DFT results

When Ag1 Cu1 F6 Na2 [No. 14] is calculated with r2SCAN meta-GGA, the mean electron effective mass is 3.80 m_e.